formula; symmetry; method; remark; result
CaBi3O6; R-3; HSE06 + SOC; -; "intrinsic Seebeck coefficient at room temperature 8 uV/K; intrinsic Seebeck coefficient at 600 K 15 uV/K; intrinsic Seebeck coefficient at 900 K 18 uV/K"
antifluorite Mg2Ge; Fm-3m; r2SCAN + SOC; The undoped crystal's own electrons and holes change the coefficient by 10 μV/K or more up to 10¹⁹ per cm³ at 600 K and up to 10²⁰ at 900 K, and the second set's often at heavier doping and lower temperature too. Those values, of which some even have their sign reversed, hang on the gap, and on giving electrons and holes the same relaxation time. r2SCAN usually makes a gap too narrow. HSE06 gives these bands a gap of 0.44 eV; "intrinsic Seebeck coefficient at room temperature -166 uV/K; intrinsic Seebeck coefficient at 600 K -71 uV/K; intrinsic Seebeck coefficient at 900 K -42 uV/K"
ScSnSe3; Cmc21; HSE06 + SOC; -; "Seebeck tensor component Saa at room temperature without doping 2 uV/K; Seebeck tensor component Saa at 600 K without doping 4 uV/K; Seebeck tensor component Saa at 900 K without doping 5 uV/K; intrinsic Seebeck coefficient along the b axis at room temperature 3 uV/K; intrinsic Seebeck coefficient along the b axis at 600 K 8 uV/K; intrinsic Seebeck coefficient along the b axis at 900 K 15 uV/K"
YIrGe2; Immm; HSE06 + SOC; -; "Seebeck tensor component Saa at room temperature without doping -1 uV/K; Seebeck tensor component Saa at 600 K without doping -1 uV/K; Seebeck tensor component Saa at 900 K without doping 0 uV/K; intrinsic Seebeck coefficient along the b axis at room temperature -15 uV/K; intrinsic Seebeck coefficient along the b axis at 600 K -37 uV/K; intrinsic Seebeck coefficient along the b axis at 900 K -46 uV/K"
AgIn3P2Te2; P-4m2; r2SCAN + SOC; The undoped crystal's own electrons and holes change the coefficient by 10 μV/K or more up to 10¹⁹ per cm³ at 600 K and up to 10²⁰ at 900 K, and the second set's often at heavier doping and lower temperature too. Those values, of which some even have their sign reversed, hang on the gap, and on giving electrons and holes the same relaxation time. r2SCAN usually makes a gap too narrow. HSE06 gives these bands a gap of 0.60 eV; "Seebeck tensor component Saa at room temperature without doping -277 uV/K; Seebeck tensor component Saa at 600 K without doping -133 uV/K; Seebeck tensor component Saa at 900 K without doping -78 uV/K; intrinsic c-axis thermopower at room temperature -402 uV/K; intrinsic c-axis thermopower at 600 K -242 uV/K; intrinsic c-axis thermopower at 900 K -200 uV/K"
CdSnAsP; Cc; r2SCAN + SOC; The undoped crystal's own electrons and holes change the coefficient by 10 μV/K or more up to 10¹⁸ per cm³ at 600 K and up to 10¹⁹ at 900 K, and the second set's often at heavier doping and lower temperature too. Those values, of which some even have their sign reversed, hang on the gap, and on giving electrons and holes the same relaxation time. r2SCAN usually makes a gap too narrow. HSE06 gives these bands a gap of 0.74 eV; "intrinsic Seebeck coefficient at room temperature -482 uV/K; intrinsic Seebeck coefficient at 600 K -244 uV/K; intrinsic Seebeck coefficient at 900 K -155 uV/K"
NdSeF; P4/nmm; r2SCAN + SOC; -; "Seebeck tensor component Saa at 600 K without doping -106 uV/K; Seebeck tensor component Saa at 900 K without doping -158 uV/K; intrinsic c-axis thermopower at 600 K -910 uV/K; intrinsic c-axis thermopower at 900 K -575 uV/K"
CdZn4Te5; P3m1; r2SCAN + SOC; -; "intrinsic Seebeck coefficient at 600 K -612 uV/K; intrinsic Seebeck coefficient at 900 K -443 uV/K"
Mg2C3; C2/m; r2SCAN + SOC; -; intrinsic Seebeck coefficient at 900 K -488 uV/K
NiPdSi; P-62m; r2SCAN + SOC; The undoped crystal's own electrons and holes change the coefficient by 10 μV/K or more up to 10²¹ per cm³ at 300 K, up to 10²¹ at 600 K and up to 10²¹ at 900 K, and the second set's often at heavier doping and lower temperature too. Those values hang on the overlap, and on giving electrons and holes the same relaxation time; "intrinsic Seebeck coefficient at room temperature 10 uV/K; intrinsic Seebeck coefficient at 600 K 18 uV/K; intrinsic Seebeck coefficient at 900 K 23 uV/K"
Cu6TaVS8; P-4m2; r2SCAN + SOC; The undoped crystal's own electrons and holes change the coefficient by 10 μV/K or more up to 10¹⁸ per cm³ at 900 K, and the second set's often at heavier doping and lower temperature too. Those values hang on the gap, and on giving electrons and holes the same relaxation time. r2SCAN usually makes a gap too narrow. HSE06 gives these bands a gap of 2.14 eV; "Seebeck tensor component Saa at 600 K without doping 713 uV/K; Seebeck tensor component Saa at 900 K without doping 588 uV/K; intrinsic c-axis thermopower at 600 K 584 uV/K; intrinsic c-axis thermopower at 900 K 495 uV/K"
In2Te3; I41md; HSE06 + SOC; -; "Seebeck tensor component Saa at 900 K without doping 8 uV/K; intrinsic c-axis thermopower at 900 K -451 uV/K"
Bi3CuS5; C2/m; r2SCAN + SOC; The undoped crystal's own electrons and holes change the coefficient by 10 μV/K or more up to 10¹⁹ per cm³ at 300 K, up to 10²⁰ at 600 K and up to 10²⁰ at 900 K, and the second set's often at heavier doping and lower temperature too. Those values, of which some even have their sign reversed, hang on the gap, and on giving electrons and holes the same relaxation time. r2SCAN usually makes a gap too narrow. HSE06 gives these bands a gap of 0.38 eV; "intrinsic thermopower along the most conductive direction at room temperature -97 uV/K; intrinsic thermopower along the most conductive direction at 600 K -64 uV/K; intrinsic thermopower along the most conductive direction at 900 K -50 uV/K; undoped Seebeck coefficient along the second-best conducting direction at room temperature 90 uV/K; undoped Seebeck coefficient along the second-best conducting direction at 600 K 113 uV/K; undoped Seebeck coefficient along the second-best conducting direction at 900 K 98 uV/K"
SrMgBiF; P4/nmm; HSE06 + SOC; -; "intrinsic Seebeck coefficient at 600 K -98 uV/K; intrinsic Seebeck coefficient at 900 K -73 uV/K"
SnTeSe4; P2/m; HSE06 + SOC; -; "intrinsic Seebeck coefficient at room temperature 1 uV/K; intrinsic Seebeck coefficient at 600 K 27 uV/K; intrinsic Seebeck coefficient at 900 K 20 uV/K"
Ag2HgSnTe2S2; C2; HSE06 + SOC; -; "intrinsic S at room temperature along the principal axis with the smallest σ -761 uV/K; intrinsic S at T = 600 K along the principal axis with the smallest σ -368 uV/K; intrinsic S at T = 900 K along the principal axis with the smallest σ -241 uV/K"
Hg2CdZnS4; I-42m; r2SCAN + SOC; The undoped crystal's own electrons and holes change the coefficient by 10 μV/K or more up to 10¹⁸ per cm³ at 900 K, and the second set's often at heavier doping and lower temperature too. Those values hang on the gap, and on giving electrons and holes the same relaxation time. r2SCAN usually makes a gap too narrow. HSE06 gives these bands a gap of 1.38 eV; "Seebeck tensor component Saa at 600 K without doping -460 uV/K; Seebeck tensor component Saa at 900 K without doping -291 uV/K; intrinsic c-axis thermopower at 600 K -441 uV/K; intrinsic c-axis thermopower at 900 K -275 uV/K"
tetragonal WO3; P4/nmm; r2SCAN + SOC; The undoped crystal's own electrons and holes change the coefficient by 10 μV/K or more up to 10¹⁸ per cm³ at 600 K and up to 10¹⁹ at 900 K, and the second set's often at heavier doping and lower temperature too. Those values, of which some even have their sign reversed, hang on the gap, and on giving electrons and holes the same relaxation time. r2SCAN usually makes a gap too narrow. HSE06 gives these bands a gap of 1.70 eV; "Seebeck tensor component Saa at 600 K without doping -562 uV/K; Seebeck tensor component Saa at 900 K without doping -386 uV/K; intrinsic c-axis thermopower at 600 K -595 uV/K; intrinsic c-axis thermopower at 900 K 674 uV/K"
Li2CuAs; P63/mmc; HSE06 + SOC; -; "Seebeck tensor component Saa at room temperature without doping 43 uV/K; Seebeck tensor component Saa at 600 K without doping 64 uV/K; Seebeck tensor component Saa at 900 K without doping 72 uV/K; intrinsic c-axis thermopower at room temperature -28 uV/K; intrinsic c-axis thermopower at 600 K -54 uV/K; intrinsic c-axis thermopower at 900 K -75 uV/K"
CrGa4; Im-3m; HSE06 + SOC; -; "intrinsic Seebeck coefficient at room temperature 22 uV/K; intrinsic Seebeck coefficient at 600 K 28 uV/K; intrinsic Seebeck coefficient at 900 K 23 uV/K"
beta-Ga2Se3; Cc; r2SCAN + SOC; -; intrinsic Seebeck coefficient at 900 K -645 uV/K
YMgTl; P-62m; HSE06 + SOC; -; "Seebeck tensor component Saa at room temperature without doping -15 uV/K; Seebeck tensor component Saa at 600 K without doping -25 uV/K; Seebeck tensor component Saa at 900 K without doping -28 uV/K; intrinsic c-axis thermopower at room temperature -34 uV/K; intrinsic c-axis thermopower at 600 K -43 uV/K; intrinsic c-axis thermopower at 900 K -34 uV/K"
SnSbBS4; P21; r2SCAN + SOC; -; intrinsic Seebeck coefficient at 900 K -411 uV/K
monoclinic BaBiO3; C2/m; r2SCAN + SOC; The undoped crystal's own electrons and holes change the coefficient by 10 μV/K or more up to 10¹⁸ per cm³ at 300 K, up to 10²⁰ at 600 K and up to 10²⁰ at 900 K, and the second set's often at heavier doping and lower temperature too. Those values, of which some even have their sign reversed, hang on the gap, and on giving electrons and holes the same relaxation time. r2SCAN usually makes a gap too narrow. HSE06 gives these bands a gap of 0.59 eV; "intrinsic Seebeck coefficient at room temperature -118 uV/K; intrinsic Seebeck coefficient at 600 K -65 uV/K; intrinsic Seebeck coefficient at 900 K -57 uV/K"